Simulation summary

KP4N7 in #31 was studied in r2SCAN, where its computed Eg equals 4.8 eV.